Task: estimate the MACE-MPA-0 (machine-learned potential) result for CuOScTe (P4/nmm).
Answer: lowest Γ-point phonon frequency excluding acoustic modes (imaginary reported as negative) 40.47 cm⁻¹

Task: estimate the r2SCAN meta-GGA result for Ni2Zn2Ga (C2/m).
Answer: shear modulus G 49.7 GPa, Young's modulus of elasticity 134 GPa, negative ratio of transverse to axial strain 0.35, crystal density 8.64 g/cm^3, inverse volume compressibility 150 GPa and AU 7.5

Task: estimate the r2SCAN meta-GGA result for AlTh2 (I4/mcm).
Answer: plasma energy ħω_p 3.90 eV, root mean square (RMS) electron velocity on the Fermi surface 4.07 ×10⁵ m/s, λ × ρ0 14.3 ×10⁻¹⁶ Ω m², min. plasma freq. 3.48 eV, ħω_p (max) 4.63 eV and ρλ along the most favorable axis 10.2 ×10⁻¹⁶ Ω m²

Task: estimate the r2SCAN meta-GGA result for Bi on Si's site next to interstitial C in diamond cubic Si (Fd-3m) (remark: the host may rearrange around Bi_Si–C_i(0)).
Answer: E(0/+) - E_VBM 0.36 eV

Task: estimate the r2SCAN+rVV10 result for KGa3Br8 (C2/m).
Answer: effective electron mass in the b direction 0.70 m_e, conduction-band effective mass at 16° from [101] 1.8 m_e and conduction-band effective mass at 17° from [10−1] 5.7 m_e

Q: What does r2SCAN meta-GGA give for GeHf3N2 (P63/mmc)?
A: The percentage lattice strain Δa/a at 1% volume dilatation is 0.33 and the linear strain along c (%) per 1% increase in volume is 0.34.

Task: estimate the r2SCAN meta-GGA result for Co3GeSi2 (P6/mmm).
Answer: Co 3d contribution to N(EF) in states per eV per Co atom 0.36, Ge 4s contribution to N(EF) in states per eV per Ge atom 0.008, Ge 4p contribution to N(EF) in states per eV per Ge atom 0.18 and Si 3p contribution to N(EF) in states per eV per Si atom 0.17

Task: estimate the r2SCAN+rVV10 result for As2Eu3S8 (R-3c).
Answer: magnitude of the As quadrupole coupling constant 15.7 MHz and highest zero-field quadrupole resonance frequency of the As nuclei 7.87 MHz